Computed values

Tl3Cu3Ta2S8 (C2) was studied in r2SCAN, averaged at 300 K, where its mean hole effective mass mh* equals 2.31 m_0. Within DFT-r2SCAN, Cs3Mo5S10Cl3 (P21) is found to have a formation energy per atom of -1.30 eV per atom. Within r2SCAN+rVV10, antifluorite beryllium carbide is found to have a volumetric mass density of 2.48 g/cm3, an energy relative to the most stable decomposition products of -297 meV per atom and an atomization energy per atom of 5.46 eV per atom. As measured, Be2C (Fm-3m) has a density of 2.44 g/cm³ (X-ray) and a cohesive energy of 5.12 eV per atom (cubic, atomization energy from thermochemical data at 298 K). alpha-Zr2N2S ((0001) plane strained biaxially by +2%) was studied in DFT-PBE, where its reciprocal of the direction-averaged inverse hole effective mass equals 0.435 m_0, its elastic strain energy equals 11.27 meV per atom and its mean in-plane stress σ∥ (positive = tensile) equals 5.908 GPa. Within r2SCAN+rVV10, monoclinic KHoBeF6 (P2_1/m, no. 11) is found to have a bulk modulus B of 60 GPa. hcp cadmium metal was studied in r2SCAN+D3(BJ) (remark: doubtful), where its D(E) averaged from about 0.2 eV below to about 0.2 eV above EF equals 0.197 states/eV per atom. orthorhombic BaMn2O8 (Fddd, no. 70) (spin-restricted) was studied in r2SCAN+U, where its volumetric mass density equals 3.38 g/cm3. Experiment gives BaMn2O8 (orthorhombic, Fddd) a density of 3.78 g/cm³ (pycnometry). Within DFT-r2SCAN, monoclinic Ca2MgIr2 (C2/c, no. 15) is found to have a volumetric mass density of 7.47 g/cm3, an atomization energy per atom of 4.42 eV per atom and a D(EF) of 0.48 per eV per atom.